Calculated properties

BaPb<sub>2</sub>V<sub>2</sub>O<sub>8</sub> (R-3m, #166) by r²SCAN -> magnetic moment per formula unit 0.00 μB
Fe<sub>3</sub>Al<sub>2</sub>Sn (P-3m1, #164) by LDA (VWN) (remark: another spin order may be lower) -> magnetic moment per formula unit 0.98 μB
ScMnSi (Pnma) by r²SCAN -> magnetic moment per formula unit 0.00 μB
Gd<sub>2</sub>Co<sub>2</sub>B<sub>3</sub>C (P1, #1) by GGA-PBEsol (remark: another spin order may be lower) -> magnetic moment per formula unit 13.84 μB
MoO<sub>3</sub> (Pm, #6) by r²SCAN+U+rVV10 -> magnetic moment per formula unit 0.00 μB
CuZn<sub>2</sub>F<sub>6</sub> (P4<sub>2</sub>/mnm, #136) by r²SCAN+U -> magnetic moment per formula unit 0.00 μB
SnSe2 (I4/mcm) by GGA-PBE -> magnetic moment per formula unit 0.00 μB
spinel CdCr<sub>2</sub>S<sub>4</sub> (Fd-3m, #227) by revPBE -> magnetic moment per formula unit 6.00 μB
FeI<sub>2</sub> (P4<sub>2</sub>/nmc, #137) by r²SCAN+rVV10 -> magnetic moment per formula unit 0.00 μB
RbCd<sub>2</sub>SbBr<sub>2</sub> (P-4m2, #115) by r²SCAN+rVV10 -> magnetic moment per formula unit 0.00 μB
Ba<sub>3</sub>MoOSe<sub>4</sub> (P4/mmm, #123) by r²SCAN -> magnetic moment per formula unit 0.00 μB
Cs<sub>2</sub>KRuC<sub>6</sub>N<sub>6</sub> (Fm-3m, #225) by AM05 (remark: another spin order may be lower) -> magnetic moment per formula unit 0.96 μB
K<sub>3</sub>MnSi<sub>2</sub>O<sub>7</sub> (P-1, #2) by PBE+U (remark: another spin order may be lower) -> magnetic moment per formula unit 4.00 μB
MgMnGe (P4/nmm, #129) by GGA-PBEsol (remark: other calculations of this phase find no net moment) -> magnetic moment per formula unit 1.89 μB
YBiCr<sub>2</sub>O<sub>8</sub> (F222, #22) by r²SCAN+U -> magnetic moment per formula unit 2.00 μB
A15 Mo3Os (Pm-3n) by r²SCAN -> magnetic moment per formula unit 0.00 μB